Simulation summary

hybrid DFT (HSE06) run on AlPO2Se2 (P1, no. 1) finished: unit-cell volume (Z = 1) = 130.1 Å³
DFT-PBEsol run on Ag3Al5 (P4/mmm) finished: unit-cell volume = 131.6 Å³, number of formula units Z = 1, volume per atom = 16.44 Å³
rev-vdW-DF2 run on RbTi2P3O12 (R-3c, no. 167) finished: volume of the conventional unit cell (hexagonal axes) = 1437 Å³, number of formula units Z = 6, volume per atom = 13.31 Å³
hybrid DFT (HSE06) run on V3SrNSe4 (P2/m, no. 10) finished: unit cell volume (18 atoms) = 379.6 Å³
AM05 run on Au2Ni (I4/mmm, no. 139) finished: unit cell volume (6 atoms) = 88.14 Å³, volume per atom = 14.69 Å³
DFT (LDA) run on Al2InP3 (P3m1, no. 156) finished: unit cell volume (Z = 1) = 129.2 Å³
DFT (r2SCAN) run on Pb3Sr2O8 (P63mc, no. 186) finished: unit cell volume (Z = 2) = 441.2 Å³
r²SCAN+rVV10 run on Ru2MnSe5 (Pca21, no. 29) finished: unit cell volume = 1153 Å³, number of atoms in the cell = 64
DFT-PBEsol run on In4P2AsSb (P3m1) finished: unit cell volume = 226.3 Å³, number of formula units Z = 1, volume per atom = 28.29 Å³
r²SCAN+rVV10 run on CrGa2ScSe6 (Pmn21, no. 31) finished: cell volume (40 atoms) = 981.2 Å³
DFT (r2SCAN) run on Mg2NaRbF6 (Pmm2, no. 25) finished: volume of the conventional unit cell = 126.2 Å³, number of formula units Z = 1, volume per atom = 12.62 Å³
SevenNet-0 (machine-learned potential) run on Cs2YbCl4 (I4/mmm) finished: unit-cell volume = 507.4 Å³, number of formula units Z = 2
DFT (r2SCAN) run on VO5P (Pnma, no. 62) finished: volume of the unit cell (28 atoms) = 386.1 Å³, volume per atom = 13.79 Å³
DFT (r2SCAN) run on WZn2AgO6 (P21/c, no. 14) finished: unit cell volume (Z = 2) = 226.4 Å³
DFT-PBEsol run on Ba2V2Te2O11 (P21/m) finished: volume of the conventional unit cell (34 atoms) = 541.6 Å³
rigid-ion Morse (force field) run on GeSi3O8 (P3m1, no. 156) finished: unit cell volume = 215.2 Å³, number of formula units Z = 1